InAlS₂ (space group C2/c, no. 15) | HSE06 hybrid DFT | volume of the unit cell 1662 Å³ | number of formula units Z 16
Zr₂O (space group P3̄m1, no. 164) | r2SCAN meta-GGA | volume of the unit cell (Z = 1) 48.27 Å³
RuSn4 (space group P3121) | r2SCAN+rVV10 | volume of the unit cell (15 atoms) 342.1 Å³ | volume per atom 22.81 Å³
Cd6OTe5 (space group P3m1) | MACE-MPA-0 (machine-learned potential) | volume of the unit cell 402.8 Å³ | number of atoms in the cell 12 | volume per atom 33.57 Å³
Cu₃In₅ (space group Pm, no. 6) | GGA-PBEsol | volume of the unit cell 157.9 Å³ | number of formula units Z 1
YSbO4 (space group P-1) | r2SCAN meta-GGA | volume of the unit cell (Z = 4) 300.0 Å³
InGa₃As₃Bi (space group Cm, no. 8) | GGA-PBEsol | volume of the unit cell (Z = 2) 417.8 Å³
AlPO₂Se₂ (space group P1, no. 1) | r2SCAN meta-GGA | volume of the unit cell 128.3 Å³ | number of formula units Z 1
ordered GeHf₀.₅Ti₀.₅O₃ (space group R3m, no. 160) | HSE06 hybrid DFT | volume of the unit cell (hexagonal axes) 392.4 Å³ | number of atoms in the cell 30 | volume per atom 13.08 Å³
Tm15Co20Ni13 (space group F-43m) | r2SCAN meta-GGA | volume of the unit cell (192 atoms) 2792 Å³
Ni₃Pd₄Cu (space group C2/m, no. 12) | r2SCAN meta-GGA | volume of the unit cell (Z = 2) 209.3 Å³
MnHfI₆ (space group P3̄1c, no. 163) | r2SCAN+rVV10 | volume of the unit cell 596.5 Å³ | number of formula units Z 2 | volume per atom 37.28 Å³
Li₃Ni₂O₅ (space group C2, no. 5) | r2SCAN+U | volume of the unit cell 324.8 Å³ | number of formula units Z 4
In₅Ga₃Se₈ (space group P3m1, no. 156) | PET-OMAD-S+D3(BJ) (machine-learned potential) | volume of the unit cell 411.5 Å³ | number of formula units Z 1
MgLaCu₂Ga₂ (space group P3̄m1, no. 164) | r2SCAN meta-GGA | volume of the unit cell 113.0 Å³ | number of formula units Z 1
CaFeP2 (space group Cccm) | r2SCAN meta-GGA | volume of the unit cell 291.2 Å³ | number of formula units Z 4
orthorhombic NaTaO3 (space group Pnma) | MACE-MPA-0 (machine-learned potential) | volume of the unit cell 243.1 Å³ | number of atoms in the cell 20
CsRb₂GdF₆ (space group C2/m, no. 12) | r2SCAN meta-GGA | volume of the unit cell (20 atoms) 458.4 Å³ | volume per atom 22.92 Å³
HgZnGa4O8 (space group F-43m) | r2SCAN meta-GGA | volume of the unit cell 618.8 Å³ | number of formula units Z 4
CaZnGa₄O₈ (space group F4̄3m, no. 216) | GFN1-xTB (tight binding) | volume of the unit cell 642.5 Å³ | number of formula units Z 4
MoV2N (space group P4/nmm) | PET-OMat-S (machine-learned potential) | volume of the unit cell 93.81 Å³ | number of formula units Z 2
KSb₄F₁₃ (space group I4/m, no. 87) | r2SCAN+rVV10 | volume of the unit cell 546.1 Å³ | number of atoms in the cell 36
C15 YNi₂ | GGA-PBE | volume of the unit cell 371.0 Å³ | number of atoms in the cell 24
Lu2(CN2)3 (space group R-3c) | r2SCAN meta-GGA | volume of the unit cell (hexagonal axes, Z = 6) 1003 Å³